Calculated properties

## Ca2Ir7Al12 (space group P-6)
DFT (r2SCAN) results
plasma frequency: 3.07 eV
√⟨v_F²⟩: 4.23 ×10⁵ m/s
λ × ρ0: 24.5 ×10⁻¹⁶ Ω m²
smallest intraband plasma frequency: 1.85 eV
plasma frequency along the direction where it is highest: 4.63 eV
best-axis ρλ: 11.7 ×10⁻¹⁶ Ω m²

## Sc6AuSb2 (space group P-62m)
DFT (r2SCAN) results
plasma frequency: 2.10 eV
√⟨v_F²⟩: 2.49 ×10⁵ m/s
λ × ρ0: 29.1 ×10⁻¹⁶ Ω m²
smallest intraband plasma frequency: 1.42 eV
plasma frequency along the direction where it is highest: 3.02 eV
best-axis ρλ: 14.6 ×10⁻¹⁶ Ω m²

## Nb2PdAu (space group P4/mmm)
DFT (r2SCAN) results
plasma frequency: 6.24 eV
√⟨v_F²⟩: 6.30 ×10⁵ m/s
λ × ρ0: 8.48 ×10⁻¹⁶ Ω m²
smallest intraband plasma frequency: 5.46 eV
plasma frequency along the direction where it is highest: 6.59 eV
best-axis ρλ: 7.40 ×10⁻¹⁶ Ω m²

## WCoIr2 (space group Amm2)
DFT (r2SCAN) results
plasma frequency: 2.66 eV
√⟨v_F²⟩: 2.67 ×10⁵ m/s
λ × ρ0: 21.4 ×10⁻¹⁶ Ω m²
smallest intraband plasma frequency: 2.00 eV
plasma frequency along the direction where it is highest: 3.24 eV
best-axis ρλ: 14.8 ×10⁻¹⁶ Ω m²

## Ti4ZnGa11 (space group P4mm)
DFT (r2SCAN) results
plasma frequency: 3.84 eV
√⟨v_F²⟩: 5.62 ×10⁵ m/s
λ × ρ0: 20.4 ×10⁻¹⁶ Ω m²
smallest intraband plasma frequency: 2.46 eV
plasma frequency along the direction where it is highest: 4.37 eV
best-axis ρλ: 15.7 ×10⁻¹⁶ Ω m²

## LaScAg (space group P4/nmm)
DFT (r2SCAN) results
plasma frequency: 3.24 eV
√⟨v_F²⟩: 3.41 ×10⁵ m/s
λ × ρ0: 16.8 ×10⁻¹⁶ Ω m²
smallest intraband plasma frequency: 2.91 eV
plasma frequency along the direction where it is highest: 3.83 eV
best-axis ρλ: 13.1 ×10⁻¹⁶ Ω m²

## Ba3SbO6 (space group P2_1/c)
DFT (r2SCAN) results
plasma frequency: 0.60 eV
√⟨v_F²⟩: 0.94 ×10⁵ m/s
λ × ρ0: 146 ×10⁻¹⁶ Ω m²
smallest intraband plasma frequency: 0.48 eV
plasma frequency along the direction where it is highest: 0.69 eV
best-axis ρλ: 131 ×10⁻¹⁶ Ω m²

## Ba3Cu2Zn (space group P4/mmm)
DFT (r2SCAN) results
plasma frequency: 3.91 eV
√⟨v_F²⟩: 4.34 ×10⁵ m/s
λ × ρ0: 15.2 ×10⁻¹⁶ Ω m²
smallest intraband plasma frequency: 3.87 eV
plasma frequency along the direction where it is highest: 4.00 eV
best-axis ρλ: 14.5 ×10⁻¹⁶ Ω m²

## Mo5Ge3C (space group P63/mcm)
DFT (r2SCAN) results
plasma frequency: 3.13 eV
√⟨v_F²⟩: 2.90 ×10⁵ m/s
λ × ρ0: 15.7 ×10⁻¹⁶ Ω m²
smallest intraband plasma frequency: 2.44 eV
plasma frequency along the direction where it is highest: 4.19 eV
best-axis ρλ: 9.45 ×10⁻¹⁶ Ω m²

## Cr (space group Im-3m)
DFT (r2SCAN) results
plasma frequency: 1.98 eV
√⟨v_F²⟩: 4.31 ×10⁵ m/s
λ × ρ0: 57.2 ×10⁻¹⁶ Ω m²

## Ni4IrPt3 (space group C2/m)
DFT (r2SCAN) results
plasma frequency: 5.57 eV
√⟨v_F²⟩: 3.98 ×10⁵ m/s
λ × ρ0: 7.82 ×10⁻¹⁶ Ω m²
smallest intraband plasma frequency: 5.36 eV
plasma frequency along the direction where it is highest: 5.69 eV
best-axis ρλ: 7.56 ×10⁻¹⁶ Ω m²

## Sc2CoAs (space group P2_1/m)
DFT (r2SCAN) results
plasma frequency: 1.68 eV
√⟨v_F²⟩: 2.63 ×10⁵ m/s
λ × ρ0: 47.9 ×10⁻¹⁶ Ω m²
smallest intraband plasma frequency: 0.62 eV
plasma frequency along the direction where it is highest: 2.40 eV
best-axis ρλ: 24.8 ×10⁻¹⁶ Ω m²

## VMo8 (space group I4/mmm)
DFT (r2SCAN) results
plasma frequency: 7.43 eV
√⟨v_F²⟩: 8.01 ×10⁵ m/s
λ × ρ0: 7.53 ×10⁻¹⁶ Ω m²
smallest intraband plasma frequency: 7.31 eV
plasma frequency along the direction where it is highest: 7.67 eV
best-axis ρλ: 7.12 ×10⁻¹⁶ Ω m²

## Y3CS2 (space group Immm)
DFT (r2SCAN) results
plasma frequency: 4.16 eV
√⟨v_F²⟩: 7.34 ×10⁵ m/s
λ × ρ0: 21.3 ×10⁻¹⁶ Ω m²
smallest intraband plasma frequency: 3.80 eV
plasma frequency along the direction where it is highest: 4.61 eV
best-axis ρλ: 18.4 ×10⁻¹⁶ Ω m²

## CaAg10Zn2 (space group Fmmm)
DFT (r2SCAN) results
plasma frequency: 6.04 eV
√⟨v_F²⟩: 9.24 ×10⁵ m/s
λ × ρ0: 13.0 ×10⁻¹⁶ Ω m²
smallest intraband plasma frequency: 5.78 eV
plasma frequency along the direction where it is highest: 6.48 eV
best-axis ρλ: 11.5 ×10⁻¹⁶ Ω m²

## TaMoNi6 (space group Pmm2)
DFT (r2SCAN) results
plasma frequency: 3.22 eV
√⟨v_F²⟩: 2.66 ×10⁵ m/s
λ × ρ0: 14.2 ×10⁻¹⁶ Ω m²
smallest intraband plasma frequency: 2.20 eV
plasma frequency along the direction where it is highest: 4.38 eV
best-axis ρλ: 7.77 ×10⁻¹⁶ Ω m²